Crystal	Space group	System	Method	Surface energy γ [J m-2]
LaMg7Al5	Imm2	(031) surface	r2SCAN	0.84